TiTa<sub>5</sub>Si<sub>8</sub> (space group Amm2, No. 38) / PET-OMAD-S (machine-learned potential) / cell volume: 418.0 Å³ / number of atoms in the cell: 28
melilite-type MgSr<sub>2</sub>Ge<sub>2</sub>O<sub>7</sub> / r2SCAN / cell volume V (24 atoms): 355.4 Å³
zinc monoxide / PET-OMAD-S (machine-learned potential) / volume of the unit cell (Z = 2): 47.24 Å³ / volume per atom: 11.81 Å³
SnMg<sub>4</sub>BaSb<sub>2</sub> (space group P4/mmm, No. 123) / HSEsol / cell volume V: 226.9 Å³ / number of atoms in the cell: 8
AgAsO<sub>3</sub> (space group Fd-3m, No. 227) / r2SCAN / volume of the conventional unit cell: 904.0 Å³ / number of atoms in the cell: 80
Ga<sub>10</sub>RuLa<sub>2</sub> (space group I4/mmm, No. 139) / PBEsol / volume of the unit cell (26 atoms): 495.1 Å³
SnCs<sub>2</sub>Br<sub>3</sub>I<sub>3</sub> (space group Fmm2, No. 42) / PET-MAD-S 1.6 (machine-learned potential) / cell volume: 1470 Å³ / number of atoms in the cell: 36
GaTi<sub>6</sub>Si (space group P-6m2, No. 187) / r2SCAN / volume of the unit cell: 126.3 Å³ / number of atoms in the cell: 8
CdSc<sub>3</sub>N (space group Pm-3m, No. 221) / r2SCAN / unit-cell volume (5 atoms): 88.40 Å³ / volume per atom: 17.68 Å³
Sr2Ca2MgAg (space group P-1) / r2SCAN / unit cell volume (12 atoms): 459.4 Å³
hcp Fe (space group P63/mmc) / vdW-DF-cx / unit-cell volume (2 atoms): 19.87 Å³
rock-salt stannous selenide (space group Fm-3m, No. 225) / PBEsol / unit-cell volume (Z = 4): 209.8 Å³
Li2SrSnSe4 (space group I-42m) / PBEsol / unit cell volume (Z = 2): 396.0 Å³
RuRh (space group Pm-3m, No. 221) / HSE12 (remark: doubtful) / unit cell volume: 30.53 Å³ / number of atoms in the cell: 2 / volume per atom: 15.27 Å³
Au<sub>5</sub>PtY<sub>4</sub>Ca<sub>2</sub> (space group I4/mmm, No. 139) / PET-MAD-S 1.6 (machine-learned potential) / volume of the conventional unit cell (24 atoms): 553.6 Å³
beta-krypton(II) fluoride (space group P4<sub>2</sub>/mnm, No. 136) / PET-OMat-S+D3(BJ) (machine-learned potential) (remark: doubtful: it relaxed to a cell whose proportions differ from the given one's by over 8%) / cell volume (6 atoms): 123.9 Å³
AlB2-type tungsten diboride / optB88-vdW / unit cell volume (3 atoms): 26.83 Å³
NiPtFe<sub>2</sub> (space group Pmmm, No. 47) / PBE / cell volume (4 atoms): 50.90 Å³
SnGeO<sub>4</sub> (space group I4<sub>1</sub>/a, No. 88) / PBEsol / unit cell volume: 249.4 Å³ / number of atoms in the cell: 24
MgKCsTe<sub>2</sub> (space group P-4m2, No. 115) / LDA / cell volume V: 199.2 Å³ / number of formula units Z: 1
CdClI (space group P21/m) / rev-vdW-DF2 / cell volume (6 atoms): 189.9 Å³ / volume per atom: 31.65 Å³
Ti<sub>2</sub>Sb (space group I4/mmm, No. 139) / r2SCAN / cell volume (12 atoms): 226.8 Å³
Pa<sub>2</sub>Pt<sub>2</sub>Y<sub>2</sub>Ce<sub>7</sub>O<sub>24</sub> (space group Imm2, No. 44) / r2SCAN / volume of the unit cell (74 atoms): 979.8 Å³
Sn<sub>3</sub>PtP<sub>2</sub> (space group P1, No. 1) / PBEsol / volume of the unit cell (12 atoms): 270.2 Å³
WKO<sub>3</sub>F (space group P-6, No. 174) / r2SCAN / conventional cell volume: 577.1 Å³ / number of formula units Z: 6
NaSe<sub>3</sub> (space group Imm2, No. 44) / HSE06 / conventional cell volume (8 atoms): 220.1 Å³
Ga<sub>4</sub>P<sub>3</sub>As (space group I-42m, No. 121) / PBEsol / conventional cell volume (16 atoms): 331.0 Å³
NiPt<sub>2</sub>CoSi<sub>4</sub> (space group Pm, No. 6) / r2SCAN / unit cell volume: 107.0 Å³ / number of formula units Z: 1
PtCoFe<sub>2</sub> (space group P-6m2, No. 187) / PBEsol / unit-cell volume: 49.36 Å³ / number of atoms in the cell: 4 / volume per atom: 12.34 Å³
AlGaInAs<sub>3</sub> (space group P3m1, No. 156) / PET-MAD-S 1.6 (machine-learned potential) / unit cell volume (12 atoms): 296.5 Å³
Ga<sub>3</sub>As<sub>2</sub>N (space group Cmc2<sub>1</sub>, No. 36) / LDA / unit cell volume: 427.5 Å³ / number of atoms in the cell: 24 / volume per atom: 17.81 Å³
boron monophosphide (space group Fm-3m, No. 225) / GFN1-xTB (tight binding) / unit cell volume (8 atoms): 84.80 Å³